First-principles data

NaY(CO3)2 in C2/c / r²SCAN / mean Bader charge on sodium atoms 0.91 e / mean Bader charge on yttrium atoms 2.34 e / mean Bader charge on carbon atoms 2.38 e / mean Bader charge on oxygen atoms -1.34 e
Mg2AgAu4Sn in R-3m / r²SCAN / mean Bader charge on magnesium atoms 1.64 e / mean Bader charge on silver atoms 0.08 e / mean Bader charge on gold atoms -0.98 e / mean Bader charge on tin atoms 0.55 e
SrIn in I4/mmm / r²SCAN / mean Bader charge on strontium atoms 1.27 e / mean Bader charge on indium atoms -1.27 e
ZrCoSn in F-43m / r²SCAN / mean Bader charge on zirconium atoms 1.47 e / mean Bader charge on cobalt atoms -1.00 e / mean Bader charge on tin atoms -0.47 e
Dy2(SO3)2(SO4)·2H2O in C2/c / r²SCAN / mean Bader charge on dysprosium atoms 2.34 e / mean Bader charge on hydrogen atoms 0.64 e / mean Bader charge on sulfur atoms 3.12 e / mean Bader charge on oxygen atoms -1.38 e
La3Rh2Cu2Ge4 in Immm / r²SCAN / mean Bader charge on lanthanum atoms 1.53 e / mean Bader charge on rhodium atoms -0.66 e / mean Bader charge on copper atoms -0.50 e / mean Bader charge on germanium atoms -0.57 e
Co2NiSi2 in P4/mbm / r²SCAN / mean Bader charge on cobalt atoms -0.55 e / mean Bader charge on nickel atoms 0.01 e / mean Bader charge on silicon atoms 0.55 e
Ca4Pd3Si in Pmm2 / r²SCAN / mean Bader charge on calcium atoms 1.36 e / mean Bader charge on palladium atoms -1.50 e / mean Bader charge on silicon atoms -0.93 e
CaMgAuIn in C2/m / r²SCAN / mean Bader charge on calcium atoms 1.37 e / mean Bader charge on magnesium atoms 1.08 e / mean Bader charge on gold atoms -2.25 e / mean Bader charge on indium atoms -0.20 e
KNiAs in C2/m / r2SCAN+rVV10 / mean Bader charge on potassium atoms 0.77 e / mean Bader charge on nickel atoms -0.07 e / mean Bader charge on arsenic atoms -0.70 e
CaZn9Al2 in I41/amd / r²SCAN / mean Bader charge on calcium atoms 1.40 e / mean Bader charge on zinc atoms -0.35 e / mean Bader charge on aluminum atoms 0.86 e
Ra2CaPaO6 in C2/m / r²SCAN / mean Bader charge on radium atoms 1.62 e / mean Bader charge on calcium atoms 1.57 e / mean Bader charge on protactinium atoms 2.87 e / mean Bader charge on oxygen atoms -1.28 e
Sr2EuCu2RuO8 in P4/mmm / r2SCAN+U / mean Bader charge on strontium atoms 1.65 e / mean Bader charge on europium atoms 2.04 e / mean Bader charge on copper atoms 1.12 e / mean Bader charge on ruthenium atoms 2.15 e / mean Bader charge on oxygen atoms -1.22 e
CaLaCu10 in Pmmm / r²SCAN / mean Bader charge on calcium atoms 1.40 e / mean Bader charge on lanthanum atoms 1.47 e / mean Bader charge on copper atoms -0.29 e
CsPuSnCl6 in P312 / r2SCAN+U / mean Bader charge on cesium atoms 0.91 e / mean Bader charge on plutonium atoms 2.06 e / mean Bader charge on tin atoms 1.36 e / mean Bader charge on chlorine atoms -0.72 e
RbFeIrO6 in C2 / r2SCAN+U / mean Bader charge on rubidium atoms 0.92 e / mean Bader charge on iron atoms 1.95 e / mean Bader charge on iridium atoms 2.41 e / mean Bader charge on oxygen atoms -0.88 e
RbPbCuF6 in Imma / r2SCAN+U / mean Bader charge on rubidium atoms 0.93 e / mean Bader charge on lead atoms 1.63 e / mean Bader charge on copper atoms 1.76 e / mean Bader charge on fluorine atoms -0.72 e
RbLaCr2O8 in P4/nnc / r²SCAN / mean Bader charge on rubidium atoms 0.90 e / mean Bader charge on lanthanum atoms 2.31 e / mean Bader charge on chromium atoms 2.20 e / mean Bader charge on oxygen atoms -0.95 e
ScMg2Zn9 in R-3m / r²SCAN / mean Bader charge on scandium atoms 1.51 e / mean Bader charge on magnesium atoms 1.57 e / mean Bader charge on zinc atoms -0.52 e
NaLaSiO4 in Pnma / r²SCAN / mean Bader charge on sodium atoms 0.90 e / mean Bader charge on lanthanum atoms 2.23 e / mean Bader charge on silicon atoms 3.30 e / mean Bader charge on oxygen atoms -1.61 e
Y4AsS3 in I4/mmm / r²SCAN / mean Bader charge on yttrium atoms 1.76 e / mean Bader charge on arsenic atoms -2.02 e / mean Bader charge on sulfur atoms -1.67 e
BaYMn2O5 in P4/nmm / r2SCAN+U / mean Bader charge on barium atoms 1.56 e / mean Bader charge on yttrium atoms 2.24 e / mean Bader charge on manganese atoms 1.58 e / mean Bader charge on oxygen atoms -1.39 e
ScRh2B2 in I4/mmm / r²SCAN / mean Bader charge on scandium atoms 1.69 e / mean Bader charge on rhodium atoms -0.61 e / mean Bader charge on boron atoms -0.24 e
FrAuI2Cl in I4/mmm / r2SCAN+rVV10 / mean Bader charge on francium atoms 0.85 e / mean Bader charge on gold atoms 0.23 e / mean Bader charge on iodine atoms -0.27 e / mean Bader charge on chlorine atoms -0.55 e
Mg3Pd12Te in P4/mmm / r²SCAN / mean Bader charge on magnesium atoms 1.62 e / mean Bader charge on palladium atoms -0.44 e / mean Bader charge on tellurium atoms 0.39 e
ScMgTi in P4/nmm / r²SCAN / mean Bader charge on scandium atoms 0.95 e / mean Bader charge on magnesium atoms -0.28 e / mean Bader charge on titanium atoms -0.67 e
LaCo4 in I4/mmm / r²SCAN / mean Bader charge on lanthanum atoms 1.45 e / mean Bader charge on cobalt atoms -0.36 e
Ba3Bi2InO9 in P-3m1 / r²SCAN / mean Bader charge on barium atoms 1.61 e / mean Bader charge on bismuth atoms 2.41 e / mean Bader charge on indium atoms 1.98 e / mean Bader charge on oxygen atoms -1.29 e
AgZn2 in C2/m / r²SCAN / mean Bader charge on silver atoms -0.27 e / mean Bader charge on zinc atoms 0.14 e
Tb6CoTe2 in Pmc21 / r2SCAN+rVV10 / mean Bader charge on terbium atoms 0.92 e / mean Bader charge on cobalt atoms -2.18 e / mean Bader charge on tellurium atoms -1.66 e
NaAgGa2S4 in I-4 / r²SCAN / mean Bader charge on sodium atoms 0.85 e / mean Bader charge on silver atoms 0.44 e / mean Bader charge on gallium atoms 1.33 e / mean Bader charge on sulfur atoms -0.99 e
CsZnAlAs2 in Cmme / r2SCAN+rVV10 / mean Bader charge on cesium atoms 0.78 e / mean Bader charge on zinc atoms 0.40 e / mean Bader charge on aluminum atoms 2.02 e / mean Bader charge on arsenic atoms -1.60 e